formula & symmetry & functional & mean longitudinal polar phonon [meV] \\
\hline
orthorhombic S3 Se1 Sn1 Sr2 & Ama2 & r2SCAN+rVV10 and r2SCAN & 26 \\
orthorhombic Cr1 Mg2 N4 Sr1 & Pmn2$_1$ & r2SCAN & 70 \\
monoclinic Bi1 Sb1 Te3 & P2/m & r2SCAN+rVV10 and r2SCAN & 15 \\
BaMg5Sb4 & P-3m1 & r2SCAN+rVV10 and r2SCAN & 23 \\
monoclinic Ag2 S1 Se3 Y2 & Cm & r2SCAN & 29 \\